Computed values

DFT (PBEsol) predicts that Zn₄AuZr in P6/mmm has a unit cell volume of 93.77 Å³ and a number of atoms in the cell of 6. DFT (LDA) predicts that zinc-blende SrO has a unit cell volume of 164.1 Å³, a number of atoms in the cell of 8 and a volume per atom of 20.51 Å³. r2SCAN+U predicts that TiZn₄O₅ in P2₁/c has a unit cell volume (80 atoms) of 961.6 Å³. r2SCAN+rVV10 predicts that Cu₅YS₄ in P3̄1m has a unit cell volume of 498.6 Å³ and a number of formula units Z of 3. DFT (r2SCAN) gives Ga₂In₃P₂Sb₃ in C2 a unit cell volume of 571.4 Å³ and a number of formula units Z of 2. PET-OMat-S (machine-learned potential) predicts that full-Heusler Co₂FeGe has a unit cell volume (Z = 4) of 188.7 Å³. DFT (PBE) predicts that InHf₃N₄ in Pm3̄m has a unit cell volume (8 atoms) of 97.16 Å³. DFT (PBEsol) gives AlCu₆Ti in Pmm2 a unit cell volume (Z = 1) of 97.70 Å³. DFT (PBEsol) predicts that Be₂Hg₂MgSe₅ in I4̄m2 has a unit cell volume of 461.0 Å³ and a number of formula units Z of 2. r2SCAN+rVV10 gives Zn₅Ca in P6/mmm a unit cell volume of 100.6 Å³ and a number of formula units Z of 1. PET-MAD-S 1.6 (machine-learned potential) predicts that GaIn₄Sb₅ in R3m has a unit cell volume (hexagonal axes, 30 atoms) of 1014 Å³. r2SCAN+rVV10 gives MgCdGe2As4 in I-4 a unit cell volume of 394.4 Å³, a number of formula units Z of 2 and a volume per atom of 24.65 Å³.